{"compound": "monoclinic FFeO₄Se", "space_group": "#15", "method": "r2SCAN+U", "me* [mₑ]": 4.70}
{"compound": "dolomite-type B₂BaO₆Ti", "space_group": "#148", "method": "TASK", "computed difference between the minimum direct gap and the fundamental gap with the TASK functional [eV]": 0.03}